| compound | symmetry | functional | result |
|---|---|---|---|
| Mo2SbS2 | P21/m | r2SCAN meta-GGA | 400–700 nm absorption cross section per volume of a sphere in water in the small-particle limit 6.9 μm²/μm³; 700–1350 nm absorption cross section per volume of a sphere in water in the small-particle limit 4.5 μm²/μm³ |
| C15H8ClNO2 | P-1 | r2SCAN+rVV10 | EFG tensor eigenvalue Vzz for N -6.08 ×10²¹ V/m²; N-site field-gradient asymmetry parameter 0.21; magnitude of CQ(N) 3.00 MHz; highest NQR transition frequency for N 2.41 MHz; EFG tensor eigenvalue Vzz for Cl 35.0 ×10²¹ V/m²; Cl-site field-gradient asymmetry parameter 0.09 |